First-principles data

Formula & Space group & Theory & Remark & Net magnetic moment [μB/formula unit] \\
\hline
orthorhombic aluminum titanium vanadium sulfide (AlTi2V2S8) & Imm2, no. 44 & r²SCAN & - & 0.00 \\
triclinic K2H4FeS2O10 & P-1, no. 2 & PBEsol & other calculations of this phase find no net moment & 4.00 \\
tetragonal MgNa2GeTe4 & I-42m, no. 121 & r²SCAN+rVV10 & - & 0.00 \\
orthorhombic Rb-Au-Sn compound Rb3AuSn4 & Imm2, no. 44 & r²SCAN+rVV10 & - & 0.00 \\
orthorhombic barium yttrium manganese oxide (Ba2YMn4O8) & Cmmm, no. 65 & r²SCAN & another spin order may be lower & 17.91 \\
cubic Mn-Ru compound MnRu & Pm-3m, no. 221 & LDA & - & 3.00 \\
monoclinic zinc ruthenium fluoride (ZnRuF7) & C2/m, no. 12 & r²SCAN+rVV10 & - & 0.00 \\
rhombohedral Ba-Hg-Cd-In compound Ba2Hg4CdIn & R-3m, no. 166 & r²SCAN & - & 0.00 \\
monoclinic neodymium cobalt oxide (Nd5Co2O12) & C2/m, no. 12 & r²SCAN & 4f moments left out; the magnetic order is undecided & 3.00 \\
cubic lithium magnesium silicide (Li12Mg3Si4) & I-43d, no. 220 & r²SCAN & - & 0.00 \\
tetragonal potassium cobalt oxide (KCoO2) & P41212, no. 92 & r²SCAN+rVV10 & - & 0.00 \\
monoclinic magnesium osmium ruthenium oxide (Mg2OsRuO8) & P2, no. 3 & PBEsol & another spin order may be lower & 1.30 \\
Bi2Sn5I10 & P-3m1 & r²SCAN+rVV10 & - & 0.00 \\
triclinic Al2BaSeI6 & P1, no. 1 & r²SCAN+rVV10 & - & 0.00 \\
orthorhombic MnSi2 (manganese disilicide) & Fddd, no. 70 & r²SCAN+rVV10 & - & 0.00 \\
orthorhombic Ba-Au-Al compound Ba2Au5Al5 & Amm2, no. 38 & r²SCAN & - & 0.00 \\